Simulation summary

| formula | space group | theory | result |
|---|---|---|---|
| Tl2ScPuSe4 | P2/m | HSE06 | calculated band gap 1.49 eV |
| TlPt2S3 | P-3m1 | r2SCAN | magnetic moment 0.00 μB per atom |